- NaCl-type TbN (100) with a TiSi2 (010) [Cmcm] overlayer: r2SCAN+rVV10 (remark: this method failed a lab check: work of separation) separation work 3.47 J m-2
- hexagonal TaMnB4 (space group P6/mmm): r²SCAN calculated band gap with SOC 0.00 eV
- tetragonal Sc4Si2N (space group I4/mmm): r²SCAN density of states at the Fermi energy 0.73 per eV per atom
- monoclinic K4Sr2SnP4 (space group Cc): r2SCAN+rVV10 shifted to the HSE06 gap calculated energy difference ΔE (absorption onset minus band gap) 0.13 eV, direct optical absorption onset E_onset at 10 μm⁻¹ 2.63 eV, optical absorption coefficient for vertical transitions at a wavelength of 589 nm 5.1 per μm, ideal solar cell efficiency η (thickness L = 0.5 μm, direct absorption) 27.0 %
- rhombohedral Ba3Ru2IrO9 (space group R-3m): r²SCAN plasma energy 0.91 eV, rms Fermi velocity ⟨v_F²⟩^(1/2) 1.50 ×10⁵ m/s, product of resistivity and mean free path 96.3 ×10⁻¹⁶ Ω m², smallest intraband plasma frequency 0.13 eV, ω_p,max 1.11 eV, ρλ product along the best axis 64.7 ×10⁻¹⁶ Ω m²
- monoclinic Sr3B6O11F2 (space group P2_1): HSE calculated bandgap energy 7.24 eV
- monoclinic Mg16Ni21O40 (space group C2/m), temperature: 300: Boltzmann equation in r2SCAN+U (remark: without scattering by spins) isotropically averaged lattice contribution to the thermal conductivity at room temperature (DFT+U, r2SCAN functional) 12.01 W m⁻¹ K⁻¹
- cubic V6MnGe (space group Pm-3): r²SCAN formation enthalpy -0.23 eV atom⁻¹
- hexagonal Pr3WO6Cl3 (space group P6_3/m): r²SCAN G-modulus 57.2 GPa, Young modulus 145 GPa, Poisson coefficient 0.27, ρ 6.55 g/cm^3, bulk modulus of elasticity 105 GPa, universal elastic anisotropy index 0.14
- tetragonal ordered Sn0.5Ge0.5O2 (space group I4_1md), calculated at 600 K: r²SCAN cubic anharmonic force as a percentage of the harmonic force at classical thermal displacements 17, percentage share of four-phonon interactions in the scattering of heat-conducting phonons 9, coherence contribution to lattice thermal conductivity in percent 10
- tetragonal NaBiF4 (space group P4/mmm): DFT-LDA lowest optical phonon frequency at Γ (imaginary shown as negative) 130.1 cm⁻¹
- tetragonal CoPt4 (space group I4/m): MACE-MPA-0 (machine-learned potential) (remark: without LO-TO splitting) highest Γ-point phonon frequency 170 cm⁻¹